When La3NiPt3 (Imm2) is calculated with r2SCAN, the reflectance at 450 nm is 49 %, the reflectance at 550 nm is 46 %, the reflectance at 633 nm is 50 % and the reflectance at 650 nm is 51 %.

We ran r2SCAN on orthorhombic RhZrSi (Pnma) and found that its reflectance at 450 nm is 47 %, its reflectance at 550 nm is 49 %, its reflectance at 633 nm is 53 % and its reflectance at 650 nm is 53 %.

When cubic InPdMgY (F-43m) is calculated with r2SCAN, the reflectance at 450 nm is 40 %, the reflectance at 550 nm is 31 %, the reflectance at 633 nm is 52 % and the reflectance at 650 nm is 57 %.

When orthorhombic Au3La2Sb (Pmm2) is calculated with r2SCAN, the reflectance at 450 nm is 42 %, the reflectance at 550 nm is 45 %, the reflectance at 633 nm is 47 % and the reflectance at 650 nm is 47 %.

We ran r2SCAN on trigonal Ga7Mg2 (P-31m) and found that its reflectance at 450 nm is 82 %, its reflectance at 550 nm is 77 %, its reflectance at 633 nm is 80 % and its reflectance at 650 nm is 80 %.

We ran r2SCAN on orthorhombic Zn6Cu6Zr (Immm) and found that its reflectance at 450 nm is 55 %, its reflectance at 550 nm is 66 %, its reflectance at 633 nm is 70 % and its reflectance at 650 nm is 71 %.

When tetragonal CoNb2 (I4/mcm) is calculated with r2SCAN, the reflectance at 450 nm is 59 %, the reflectance at 550 nm is 61 %, the reflectance at 633 nm is 65 % and the reflectance at 650 nm is 65 %.

When tetragonal Au4RhSc5 (P4/mmm) is calculated with r2SCAN, the reflectance at 450 nm is 27 %, the reflectance at 550 nm is 32 %, the reflectance at 633 nm is 50 % and the reflectance at 650 nm is 53 %.